| Crystal | Symmetry | Case | Method | Magnetic moment per atom [μ_B/atom] |
|---|---|---|---|---|
| PtCo3B2 | Fmm2 | on the lattice of NiCo3B2 | PBEsol | 0.30 |
| BaSrSb | P4/nmm | - | r2SCAN+rVV10 | 0.00 |